First-principles data

RuAl2 in Fddd by r2SCAN+SOC (remark: The undoped crystal's own electrons and holes change the coefficient by 10 μV/K or more up to 10¹⁸ per cm³ at 300 K, up to 10¹⁹ at 600 K and up to 10¹⁹ at 900 K, and the second set's often at heavier doping and lower temperature too. Those values hang on the gap, and on giving electrons and holes the same relaxation time. HSE06 gives these bands a gap of 0.58 eV) => undoped conductivity over relaxation time (a, 300 K) 0.17 ×10¹⁸ per Ω m s, undoped conductivity over relaxation time (a, 600 K) 2.0 ×10¹⁸ per Ω m s, undoped conductivity over relaxation time (a, 900 K) 5.5 ×10¹⁸ per Ω m s, undoped conductivity over relaxation time (b, 300 K) 0.084 ×10¹⁸ per Ω m s, undoped conductivity over relaxation time (b, 600 K) 1.0 ×10¹⁸ per Ω m s, undoped conductivity over relaxation time (b, 900 K) 2.9 ×10¹⁸ per Ω m s
half-Heusler HoNiSb by r2SCAN+SOC (remark: The undoped crystal's own electrons and holes change the coefficient by 10 μV/K or more up to 10¹⁹ per cm³ at 600 K and up to 10²⁰ at 900 K, and the second set's often at heavier doping and lower temperature too. Those values hang on the gap, and on giving electrons and holes the same relaxation time. In the DFT code and without spin-orbit coupling, HSE06 gives these bands a gap of 0.44 eV) => undoped conductivity over relaxation time (300 K) 0.0028 ×10¹⁸ per Ω m s, undoped conductivity over relaxation time (600 K) 0.33 ×10¹⁸ per Ω m s, undoped conductivity over relaxation time (900 K) 2.0 ×10¹⁸ per Ω m s
Y6PdBr10 in P-1, No. 2 by r2SCAN+SOC (remark: The undoped crystal's own electrons and holes change the coefficient by 10 μV/K or more up to 10¹⁹ per cm³ at 600 K and up to 10²⁰ at 900 K, and the second set's often at heavier doping and lower temperature too. Those values, of which some even have their sign reversed, hang on the gap, and on giving electrons and holes the same relaxation time. r2SCAN usually makes a gap too narrow. HSE06 gives these bands a gap of 0.72 eV) => undoped conductivity over relaxation time (300 K) 0.00037 ×10¹⁸ per Ω m s, undoped conductivity over relaxation time (600 K) 0.093 ×10¹⁸ per Ω m s, undoped conductivity over relaxation time (900 K) 0.71 ×10¹⁸ per Ω m s
MgBeSi2As4 in I-4, No. 82 by r2SCAN+SOC => undoped conductivity over relaxation time (900 K) 0.0015 ×10¹⁸ per Ω m s
YMoB4 in Pbam, No. 55 by r2SCAN+SOC (remark: The undoped crystal's own electrons and holes change the coefficient by 10 μV/K or more up to 10¹⁸ per cm³ at 300 K, up to 10¹⁹ at 600 K and up to 10²⁰ at 900 K, and the second set's often at heavier doping and lower temperature too. Those values, of which some even have their sign reversed, hang on the gap, and on giving electrons and holes the same relaxation time. r2SCAN usually makes a gap too narrow. HSE06 gives these bands a gap of 0.54 eV) => undoped conductivity over relaxation time (a, 300 K) 0.011 ×10¹⁸ per Ω m s, undoped conductivity over relaxation time (a, 600 K) 0.63 ×10¹⁸ per Ω m s, undoped conductivity over relaxation time (a, 900 K) 2.9 ×10¹⁸ per Ω m s, undoped conductivity over relaxation time (b, 300 K) 0.0047 ×10¹⁸ per Ω m s, undoped conductivity over relaxation time (b, 600 K) 0.33 ×10¹⁸ per Ω m s, undoped conductivity over relaxation time (b, 900 K) 1.8 ×10¹⁸ per Ω m s
Ag3NbSe2S2 in Cmm2, No. 35 by r2SCAN+SOC => undoped conductivity over relaxation time (a, 900 K) 0.00041 ×10¹⁸ per Ω m s, undoped conductivity over relaxation time (b, 900 K) 0.00043 ×10¹⁸ per Ω m s, undoped conductivity over relaxation time (c, 900 K) 0.00038 ×10¹⁸ per Ω m s
ZrBr in R-3m by r2SCAN+SOC (remark: The undoped crystal's own electrons and holes change the coefficient by 10 μV/K or more up to 10²⁰ per cm³ at 300 K, up to 10²⁰ at 600 K and up to 10²⁰ at 900 K, and the second set's often at heavier doping and lower temperature too. Those values, of which some even have their sign reversed, hang on the gap, and on giving electrons and holes the same relaxation time. r2SCAN usually makes a gap too narrow. HSE06 gives these bands a gap of 0.13 eV) => undoped conductivity over relaxation time (300 K) 4.3 ×10¹⁸ per Ω m s, undoped conductivity over relaxation time (600 K) 9.8 ×10¹⁸ per Ω m s, undoped conductivity over relaxation time (900 K) 15 ×10¹⁸ per Ω m s
Ge3Se2S in C2/m by r2SCAN+SOC (remark: The undoped crystal's own electrons and holes change the coefficient by 10 μV/K or more up to 10¹⁸ per cm³ at 300 K, up to 10¹⁹ at 600 K and up to 10¹⁹ at 900 K, and the second set's often at heavier doping and lower temperature too. Those values hang on the overlap, and on giving electrons and holes the same relaxation time. r2SCAN can close a real gap. HSE06 gives these bands a gap of 0.15 eV) => undoped conductivity over relaxation time (300 K) 0.84 ×10¹⁸ per Ω m s, undoped conductivity over relaxation time (600 K) 3.1 ×10¹⁸ per Ω m s, undoped conductivity over relaxation time (900 K) 6.8 ×10¹⁸ per Ω m s
Ag2HgSnSeS3 in Cm, No. 8 by r2SCAN+SOC (remark: The undoped crystal's own electrons and holes change the coefficient by 10 μV/K or more up to 10¹⁸ per cm³ at 300 K, up to 10¹⁹ at 600 K and up to 10²⁰ at 900 K, and the second set's often at heavier doping and lower temperature too. Those values, of which some even have their sign reversed, hang on the gap, and on giving electrons and holes the same relaxation time. r2SCAN usually makes a gap too narrow. HSE06 gives these bands a gap of 0.83 eV) => undoped conductivity over relaxation time (third, 300 K) 0.017 ×10¹⁸ per Ω m s, undoped conductivity over relaxation time (third, 600 K) 0.39 ×10¹⁸ per Ω m s, undoped conductivity over relaxation time (third, 900 K) 1.4 ×10¹⁸ per Ω m s
BeCdGe2P4 in I-4, No. 82 by r2SCAN+SOC => undoped conductivity over relaxation time (600 K) 3.8e-05 ×10¹⁸ per Ω m s, undoped conductivity over relaxation time (900 K) 0.0045 ×10¹⁸ per Ω m s
lead sulphide (PbS) in Pnma, No. 62 by HSE06+SOC => undoped conductivity over relaxation time (a, 900 K) 0.0025 ×10¹⁸ per Ω m s, undoped conductivity over relaxation time (b, 600 K) 2.4e-05 ×10¹⁸ per Ω m s, undoped conductivity over relaxation time (b, 900 K) 0.0035 ×10¹⁸ per Ω m s, undoped conductivity over relaxation time (c, 600 K) 2.1e-05 ×10¹⁸ per Ω m s, undoped conductivity over relaxation time (c, 900 K) 0.0030 ×10¹⁸ per Ω m s
Ge3Te2Se in C2/m by r2SCAN+SOC (remark: The undoped crystal's own electrons and holes change the coefficient by 10 μV/K or more up to 10¹⁸ per cm³ at 300 K, up to 10¹⁹ at 600 K and up to 10²⁰ at 900 K, and the second set's often at heavier doping and lower temperature too. Those values hang on the gap, and on giving electrons and holes the same relaxation time. r2SCAN usually makes a gap too narrow. HSE06 gives these bands a gap of 0.31 eV) => undoped conductivity over relaxation time (best conducting, 300 K) 0.47 ×10¹⁸ per Ω m s, undoped conductivity over relaxation time (best conducting, 600 K) 3.1 ×10¹⁸ per Ω m s, undoped conductivity over relaxation time (best conducting, 900 K) 9.5 ×10¹⁸ per Ω m s, undoped conductivity over relaxation time (second, 300 K) 0.43 ×10¹⁸ per Ω m s, undoped conductivity over relaxation time (second, 600 K) 3.1 ×10¹⁸ per Ω m s, undoped conductivity over relaxation time (second, 900 K) 9.1 ×10¹⁸ per Ω m s
CdGeAsP in Cc, No. 9 by r2SCAN+SOC (remark: The undoped crystal's own electrons and holes change the coefficient by 10 μV/K or more up to 10¹⁸ per cm³ at 900 K, and the second set's often at heavier doping and lower temperature too. Those values hang on the gap, and on giving electrons and holes the same relaxation time. r2SCAN usually makes a gap too narrow. HSE06 gives these bands a gap of 1.06 eV) => undoped conductivity over relaxation time (best conducting, 600 K) 0.0058 ×10¹⁸ per Ω m s, undoped conductivity over relaxation time (best conducting, 900 K) 0.088 ×10¹⁸ per Ω m s, undoped conductivity over relaxation time (second, 600 K) 0.0043 ×10¹⁸ per Ω m s, undoped conductivity over relaxation time (second, 900 K) 0.070 ×10¹⁸ per Ω m s, undoped conductivity over relaxation time (third, 600 K) 0.0043 ×10¹⁸ per Ω m s, undoped conductivity over relaxation time (third, 900 K) 0.070 ×10¹⁸ per Ω m s
hexagonal tungstic oxide in P6/mmm, No. 191 by HSE06+SOC => undoped conductivity over relaxation time (900 K) 0.00068 ×10¹⁸ per Ω m s
Ag4SnP10 in R3m, No. 160 by r2SCAN+SOC (remark: The undoped crystal's own electrons and holes change the coefficient by 10 μV/K or more up to 10²⁰ per cm³ at 300 K, up to 10²⁰ at 600 K and up to 10²⁰ at 900 K, and the second set's often at heavier doping and lower temperature too. Those values, of which some even have their sign reversed, hang on the overlap, and on giving electrons and holes the same relaxation time. r2SCAN can close a real gap. HSE06 gives these bands no gap) => undoped conductivity over relaxation time (a, 300 K) 9.2 ×10¹⁸ per Ω m s, undoped conductivity over relaxation time (a, 600 K) 10 ×10¹⁸ per Ω m s, undoped conductivity over relaxation time (a, 900 K) 12 ×10¹⁸ per Ω m s, undoped conductivity over relaxation time (c, 300 K) 6.7 ×10¹⁸ per Ω m s, undoped conductivity over relaxation time (c, 600 K) 7.5 ×10¹⁸ per Ω m s, undoped conductivity over relaxation time (c, 900 K) 8.7 ×10¹⁸ per Ω m s
PrAgSn in P6_3mc, No. 186 by r2SCAN+SOC (remark: The undoped crystal's own electrons and holes change the coefficient by 10 μV/K or more up to 10²⁰ per cm³ at 300 K, up to 10²⁰ at 600 K and up to 10²⁰ at 900 K, and the second set's often at heavier doping and lower temperature too. Those values, of which some even have their sign reversed, hang on the overlap, and on giving electrons and holes the same relaxation time. r2SCAN can close a real gap. In the DFT code and without spin-orbit coupling, HSE06 gives these bands no gap) => undoped conductivity over relaxation time (300 K) 48 ×10¹⁸ per Ω m s, undoped conductivity over relaxation time (600 K) 49 ×10¹⁸ per Ω m s, undoped conductivity over relaxation time (900 K) 51 ×10¹⁸ per Ω m s